Computed values

At the DFT (PBEsol) level, Ni6CuGe in P-6m2 (+1% uniaxial strain along [1-100]) shows a cell parameter a of 4.999 Å, a c of 4.029 Å, a ρ_calc of 9.366 g/cm3, a nearest-neighbor distance averaged over all atoms of 2.459 Å, a shortest Ge–X distance (X in the first shell) of 2.473 Å and a longest Ge bond length in the first coordination shell of 2.502 Å.
According to DFT (r2SCAN), RhWV4 in C2/m has a bare conduction-electron plasma energy E_p of 4.78 eV, a lowest unscreened intraband plasma energy over electric-field directions of 4.44 eV, a lowest plasmon energy of 10.54 eV, a Q_LSP (−ε′/ε″) at 633 nm of 0.11, a solar absorptance at zero transmittance of 35 % and a visible light transmittance of a 10 nm film of 14 %.
According to HSE06+D3, rock-salt PbPo has an E_form of -0.29 eV per atom.
According to DFT (r2SCAN), AlBe15Zn8Mg7CuTe32 in P-42m has a volume of 26.6 Å3/atom.
According to r²SCAN+rVV10, CHLiO2 in C2/c (remark: elastically unstable) has a stiffness coefficient c11 of 32.2 GPa, a stiffness coefficient c12 of 4.9 GPa, a stiffness coefficient c13 of 13.3 GPa, a stiffness coefficient c22 of 33.8 GPa, a stiffness coefficient c23 of 13.9 GPa and a stiffness coefficient c33 of 24.7 GPa.
According to hybrid DFT (HSE06), the point defect Cl_{O} in glassy gallium-oxygen (40 at.% Ga and 60 at.% O) (remark: this method failed its lab check; a learned potential made the glass; only 3 of 6 sites gave a value) has a CTL standard deviation across sites, (0/-1), relative to E_VBM of 0.45 eV.
At the DFT (r2SCAN) level, Sn3InAu2 in Ibam shows a ρ × λ (worst axis) of 15.7 ×10⁻¹⁶ Ω m².
According to r²SCANh, LuGaB2O6 in R-3 has an ε_∞ of 3.26, a min. optical phonon freq. (Γ point) of 136 cm-1 and a highest phonon frequency at Γ with the non-analytical term correction of 1416 cm-1.